According to SevenNet-l3i5 (machine-learned potential), CoMnV2O7 (C2) has a volume of the conventional unit cell (Z = 2) of 282.1 Å³. According to r2SCAN+rVV10, Al2TeS2 (I41md) has a volume of the conventional unit cell (Z = 4) of 503.4 Å³. At the LDA level, YSiGeNbS8 (I-4m2) shows a volume of the conventional unit cell of 504.3 Å³ and a number of atoms in the cell of 24. According to HSE06, Co2CsP2 (I4/mmm) has a volume of the conventional unit cell of 192.3 Å³, a number of formula units Z of 2 and a volume per atom of 19.23 Å³. According to HSE06, RbK4AgAs2 (R-3m) has a volume of the conventional unit cell (hexagonal axes) of 804.7 Å³ and a number of formula units Z of 3. At the r2SCAN+D4 level, Ti3GeC2 (P63/mmc) shows a volume of the conventional unit cell of 146.2 Å³, a number of formula units Z of 2 and a volume per atom of 12.18 Å³. According to r2SCAN, wurtzite cadmium sulfide has a volume of the conventional unit cell (Z = 2) of 101.9 Å³. According to r2SCAN, Ag5Ba (P6/mmm) has a volume of the conventional unit cell (Z = 1) of 136.3 Å³. At the r2SCAN level, BaCuN (P42/mmc) shows a volume of the conventional unit cell (Z = 2) of 116.9 Å³. According to r2SCAN, VNi2Pt (I4/mmm) has a volume of the conventional unit cell (Z = 2) of 97.92 Å³. According to r2SCAN, CdHg4F10 (I4/m) has a volume of the conventional unit cell of 419.7 Å³ and a number of formula units Z of 2. At the PBE level, WRuN2 (P4/mmm) shows a volume of the conventional unit cell (Z = 1) of 40.76 Å³. At the r2SCAN level, GaZnCa2 (Fm-3m) shows a volume of the conventional unit cell of 388.5 Å³ and a number of formula units Z of 4. At the HSE06 level, AlNi2Hf2As (I-42d) shows a volume of the conventional unit cell (Z = 4) of 400.1 Å³. According to LAK, GaSnBi2 (Fm-3m) has a volume of the conventional unit cell of 492.0 Å³, a number of atoms in the cell of 16 and a volume per atom of 30.75 Å³. At the PBE+D3(BJ) level, Pt2NbSe6 (C2/m) shows a volume of the conventional unit cell (18 atoms) of 382.2 Å³.